crystal	symmetry	system	theory	min. Eg^dir (G0W0, r2SCAN start) [eV]	minimum direct gap minus fundamental gap from G0W0 on top of r2SCAN [eV]
tetragonal AlAgGeSe4	I-4	start: r²SCAN	G₀W₀@r²SCAN	2.78	0.16